DFT-PBEsol predicts that Zr6NiInGa [P-6] has a volume of 20.1 Å³/atom.

DFT (r2SCAN) predicts that AlLa₃Se₇V [P6₃] has a mean spins with what they induce (V) of 2.88 μB.

r2SCAN+U predicts that Ba₂BiFeO₆ [Fm3̄m] has an elastic constant (C11) of 237 GPa, an elastic constant (C12) of 93.0 GPa and an elastic constant (C44) of 92.6 GPa.

hybrid DFT (HSE06) predicts that CsMg₂O₁₀P₃ [Pbcn] has a computed band gap of 6.85 eV.

DFT (r2SCAN) predicts that Ag₂CaS₂ [P3̄m1] has a static permittivity of 14.5.

HSE06 with spin–orbit coupling gives electrons in Ba2TiSe2S2 [I4/mmm] a Seebeck coefficient at 900 K (doping 1e+18 per cm³) of -147 μV/K, a Seebeck coefficient at 900 K (doping 1e+19 per cm³) of -212 μV/K and a Seebeck coefficient at 900 K (doping 1e+20 per cm³) of -145 μV/K.

PBE0 gives N on O's site next to Si on Hf's site in HfO2 [Pca21] (remark: some electrons of N_O–Si_Hf(-2) may be the host's own) a binding energy (positive if they attract) (N_O(-1) + Si_Hf(-1) → N_O–Si_Hf(-2)) of 0.01 eV.

a dielectric-dependent hybrid with spin–orbit coupling gives a β-AlₓIn₁₋ₓGaO₃ (x = 0.75)/β-(AlₓGa₁₋ₓ)₂O₃ (x = 0.375) heterostructure (substrate: β-Al₀.₇₅In₀.₂₅GaO₃(010)) an electron barrier from the first layer into the second of 0.246 eV, a computed first layer's gap of 5.55 eV and a computed second layer's gap of 5.79 eV.

r2SCAN with HSE06 band edges predicts that an As vacancy defect (VAs) in As₂Mg [I4₁22] has a zero phonon line (hole capture at charge -1) of 0.87 eV, a relaxation energy (hole capture at charge -1) of 0.34 eV, a mean phonon energy (hole capture at charge -1) of 14 meV, a lower bound on the Huang Rhys factor (hole capture at charge -1) of 24.1, a classical barrier to nonradiative capture (hole capture at charge -1) of 0.20 eV and an emission peak if radiative (hole capture at charge -1) of 0.53 eV.

r2SCAN+rVV10 predicts that CeI2Br6 [C2/c] has a distance to the next valence band of 0.09 eV.

hybrid DFT (HSE06) gives Br₆Cs₂PuSc [Fm3̄m] a computed band gap of 0.97 eV.

r2SCAN+rVV10 predicts that Cl₃Cs₃I₆Sb₂ [P3̄m1] has an energy above hull of 16 meV/atom, a cohesive energy of 2.72 eV/atom, a density of 4.43 g/cm³ and a formation energy with spin-orbit coupling of -1.235 eV/atom.